Q: What does r2SCAN give for ScCr2B4 in Immm?
A: The magnetic moment per formula unit is 0.00 μB.

Task: estimate the TPSS result for FeNiB in Ima2.
Answer: magnetic moment per formula unit 2.45 μB

Q: What does r2SCAN give for Ga4AlN5 in P-4m2?
A: The magnetic moment per formula unit is 0.00 μB.

Q: What does r2SCAN give for V3CoRu2 in Cmmm?
A: The magnetic moment per formula unit is 0.00 μB.

Q: What does PBEsol+SOC give for Eu2Pd4AsP3 in Amm2 (remark: another spin order may be lower)?
A: The magnetic moment per formula unit is 13.18 μB.

Task: estimate the r2SCAN result for RhCoNi2Pt2 in Cm (remark: another spin order may be lower).
Answer: magnetic moment per formula unit 5.64 μB

Q: What does r²SCAN+U give for Na4NiRhO6 in C2?
A: The magnetic moment per formula unit is 1.00 μB.

Q: What does r2SCAN give for Mn2Ni2GaGe in P-6m2 (remark: the magnetic order is undecided)?
A: The magnetic moment per formula unit is 7.96 μB.

Q: What does r2SCAN give for LiTaOF4 in I-4?
A: The magnetic moment per formula unit is 0.00 μB.

Q: What does RPBE give for Fe2CoNi in R3m (remark: another spin order may be lower)?
A: The magnetic moment per formula unit is 7.53 μB.

Task: estimate the PBEsol+SOC result for MnGeCl4 in C2/m (remark: other calculations of this phase find no net moment).
Answer: magnetic moment per formula unit 5.00 μB

Q: What does r2SCAN give for LaGd2Al3F18 in Immm (remark: another spin order may be lower)?
A: The magnetic moment per formula unit is 14.00 μB.